Crystal, Symmetry, Method, "Normalized volume derivative of the magnetic moment, (V/M)(dM/dV)", Incompressibility K [GPa]
Sc2CoNi, P4/mmm, r²SCAN, 1.83, 106
Ti4In3, P6/mmm, r²SCAN, 14.3, 96.1
Mn13Si3, P4mm, r²SCAN, 1.45, 94.6
Ti6VO12, P-1, r²SCAN+U, 0.10, 204
Sc3GaAl, Cmcm, r²SCAN, 0.25, 75.0
GdNiAl4, Cmcm, r²SCAN, 0.07, 96.9
BaVSe2S, Amm2, r²SCAN, 0.26, 45.4
Sc4CoRu2Sn, R-3m, r²SCAN, 1.97, 118
Ni4Pt3, I4/mmm, r²SCAN, 1.07, 230
Pd2SnS3, P-3m1, r²SCAN, 4.00, 52.5
CaCuRhO4, Imma, r²SCAN, 3.38, 117
Sr5Ag2Ga, I4/mcm, r²SCAN, -0.96, 24.8
CoNi4, R-3m, r²SCAN, 0.67, 220
V2Mn3, I4/mmm, r²SCAN, 1.11, 95.5
Ba6ZnRu2O12, C2/m, r²SCAN, 0.34, 99.6
CuNi2GeO6, R3, r²SCAN+U, 0.66, 208